Ba3SrSb2O9 (P-1)
functional: r2SCAN
cell volume: 492.0 Å³
number of formula units Z: 2

KLaTiNbO6 (F-43m)
functional: r2SCAN
cell volume (40 atoms): 498.4 Å³
volume per atom: 12.46 Å³

EuPb3 (P4/mmm)
functional: r2SCAN
cell volume: 119.6 Å³
number of formula units Z: 1

BiTi6S13Br (R3)
functional: HSE06+D3
cell volume (hexagonal axes): 1353 Å³
number of atoms in the cell: 63

GeSn2N4 (P21/m)
functional: PET-OMat-S (machine-learned potential)
cell volume (Z = 2): 218.8 Å³

Sr3CaBi2 (Ibam)
functional: r²SCAN+rVV10
cell volume: 887.8 Å³
number of formula units Z: 4

Sn2MoTe5 (P3)
functional: r²SCAN+rVV10
cell volume (64 atoms): 1920 Å³
volume per atom: 30.00 Å³

Ca3Al2Se6 (R3)
functional: r2SCAN
cell volume (hexagonal axes): 940.0 Å³
number of atoms in the cell: 33
volume per atom: 28.48 Å³